Calculated properties

TiV2C3 (space group P-3m1) was studied in GGA-PBEsol, where its ω_log equals 35.5 meV, its clean-limit London penetration depth equals 58 nm, its clean-limit coherence length equals 33 nm, its superconducting gap variation over the Fermi surface equals 41 % and its λ × mean-squared phonon energy equals 1386 meV².

Within GGA-PBEsol, MoScC2 (space group #194) is found to have an ω_log of 25.8 meV, a clean-limit London penetration depth of 75 nm, a clean-limit coherence length of 3 nm, a superconducting gap variation over the Fermi surface of 27 % and a λ × mean-squared phonon energy of 2613 meV².